Calculated properties

According to PBEsol, the (10-10) surface of PbSnSSe (space group R-3m) (6.0 Å film) has a γ_surf of 0.4 J/m².

According to r2SCAN+rVV10, Na₆LiSc₁₄As₇S₁₄(123̄5) surface (space group R3̄, rhombohedral) (remark: may be polar) has a γ_surf of 0.9 J/m².

According to HSE06, the (001) surface of LaCrS3 (space group Pnma) (13.0 Å film) has a γ_surf of 0.8 J/m².

At the r2SCAN+rVV10 level, NF₃(201) surface (space group P2₁3, cubic) shows a γ_surf of 0.1 J/m².

According to r2SCAN+rVV10, the (110) surface of zinc-blende BeSe (space group F-43m) has a γ_surf of 0.7 J/m².

At the r²SCAN level, the (110) surface of Mg2CuAl (space group P4mm) (8.5 Å film) shows a γ_surf of 0.9 J/m².

At the r²SCAN level, Mn₃Al₅(112) surface (space group I4/mmm, tetragonal) shows a γ_surf of 1.5 J/m².

At the r2SCAN+rVV10 level, Er₅Ge₃N(112̄2) surface (space group P6₃/mcm, hexagonal) shows a γ_surf of 1.5 J/m².

At the r²SCAN level, Pt₅AlP(101) surface (space group P4/mmm, tetragonal) (terminated by a half-occupied layer of Pt, with Pt and Pt beneath) shows a γ_surf of 1.8 J/m².

According to r2SCAN+rVV10, the (20-21) surface of LaZnGeH (space group P3m1) has a γ_surf of 1.4 J/m².

According to r2SCAN+rVV10, YMoN₃(110) surface (space group C2/c, monoclinic) (remark: perhaps lowered by a distortion) has a γ_surf of 1.5 J/m².

At the r²SCAN level, CsB₅O₈(001) surface (space group P2₁/c, monoclinic) (terminated by a half-occupied layer of O, with 2 O, a half-occupied layer of B, B, a half-occupied layer of B, a half-occupied layer of O and O beneath) shows a γ_surf of 0.2 J/m².

At the r2SCAN+rVV10 level, CdIn₄Sb₄S(120) surface (space group I4̄, tetragonal) shows a γ_surf of 0.5 J/m².

At the r²SCAN level, half-Heusler YPdBi(110) surface shows a γ_surf of 1.1 J/m².

At the r²SCAN level, Y₇ZrW₄N₁₆(001) surface (space group P1̄, triclinic) shows a γ_surf of 1.5 J/m².

At the r²SCAN level, ZrNiIr(112̄0) surface (space group P6₃/mmc, hexagonal) (spin polarization neglected) shows a γ_surf of 2.2 J/m².